With HSE06, we obtain for C6H14S2Te [P-1, #2] a theoretical minimum direct band gap of 3.78 eV, a theoretical band-gap energy (incl. SOC) of 3.64 eV and a theoretical lowest direct bandgap including spin-orbit interaction of 3.75 eV. Calculations on MgTiAl2 intermetallic [P4/mmm, #123] with r2SCAN yield an Im ε_inter at ħω = 3 eV of 16 and an Im ε_inter at ħω = 5 eV of 14. Calculations on SrGeAs2 [I-42d] with r²SCAN+rVV10 yield a Vzz at the Sr nucleus of 5.14 ×10²¹ V/m², a ηQ(Sr) of 0.00, a Sr quadrupolar coupling magnitude of 37.9 MHz, a highest ν_NQR(Sr) of 6.32 MHz, a Vzz at the Ge nucleus of 5.92 ×10²¹ V/m² and a ηQ(Ge) of 0.00. Calculations on the lithium gallium protactinium bromide LiGaPaBr6 [P-31c, #163] with r²SCAN+rVV10 yield a V/N of 31.8 A^3/atom. Calculations on the (100) facet of IrGa3 intermetallic [P42/mnm, #136] (terminated by 2 Ga, with 2 Ga and Ir beneath and, on the other side, terminated by 2 Ga, with Ir beneath) with r2SCAN yield a γ_avg of 1.02 J/m² and a mean tensile surface stress averaged over in-plane directions of 0.8 N/m. With LAK, we obtain for ordered Ba3Sn0.5Ge0.5O [P4/mmm, #123] (1/1 SL) a theoretical band gap of 0.00 eV. With AM05, we obtain for the lanthanum palladium silicide LaPdSi [P-6m2, #187] a lowest zone-centre optic mode frequency (negative when imaginary) of 97.26 cm-1. With r²SCAN+rVV10, we obtain for the calcium protactinium plutonium arsenide Ca3Pa2PuAs6 [C2/m, #12] a density of states at the Fermi level with spin-orbit coupling of 0.72 per eV per atom. With r²SCAN+U, we obtain for the barium calcium chromium fluoride Ba2CaCr2F14 [P2/c, #13] a Ca quadrupolar coupling magnitude of 4.63 MHz, a highest ν_NQR(Ca) of 0.938 MHz, a Vzz at the Cr nucleus of -10.1 ×10²¹ V/m², a ηQ(Cr) of 0.46, a Cr quadrupolar coupling magnitude of 36.6 MHz and a highest ν_NQR(Cr) of 18.9 MHz. With HSE06, we obtain for the tin cadmium sulfide SnCdS2 [R-3m, #166] a V/N of 22.5 A^3/atom. Calculations on Mg3Ir2RhSn3 [P-62m] with PBEsol yield a formation energy of -0.40 eV per atom. Calculations on the manganese germanide Mn3Ge [I4/mmm, #139] with PBEsol yield a density of states within about 0.4 eV of the Fermi energy of 0.709 states/eV per atom, a spin polarization near EF of -37.06 % and a largest on-site spin moment of 2.637 μ_B. As measured, Mn3Ge (I4/mmm) has an ordered moment of 3.4 μB (D0_22, for Mn, 298 K, composition Mn3.4Ge, site I). With PET-OMat-S (machine-learned potential), we obtain for SrIrZn2 intermetallic [R3m, #160] an elastic constant C44 of 13.09 GPa, a polycrystalline Poisson's ratio ν (Hill average) of 0.318, an isotropic aggregate VP of 3.307 km/s, a transverse elastic wave velocity in the polycrystal of 1.709 km/s and a Debye temperature derived from elastic moduli of 200.9 K. With r2SCAN, we obtain for MnAuSb [F-43m] a formation energy of -0.12 eV per atom. With r2SCAN, we obtain for Sc8Ge3SeS4 [R-3m] an absorption cross section per unit volume of a small sphere in water from 400 to 700 nm of 18 μm²/μm³ and an absorption cross section per unit volume of a small sphere in water from 700 to 1350 nm of 8.4 μm²/μm³. Calculations on rh-In2O3(11-20) surface with r²SCAN+rVV10 yield a surface energy σ of 1.74 J/m².